{"compound": "Ag₂KPS₄", "space_group": "I4̄2m, #121", "system": "permittivity: HSE06", "method": "an optimally tuned hybrid (PBE-based, from HSE06's permittivity, with a spin-orbit correction)", "calculated smallest vertical gap minus fundamental gap at the optimally tuned hybrid level [eV]": 0.53}
{"compound": "wurtzite BeO", "space_group": "P63mc", "method": "an optimally tuned hybrid (PBE-based)", "calculated smallest vertical gap minus fundamental gap at the optimally tuned hybrid level [eV]": 0.00, "tuned short-range exact-exchange mixing parameter [%]": 36.6, "spread Ω of the Wannier function used in the optimal tuning [Å²]": 0.81}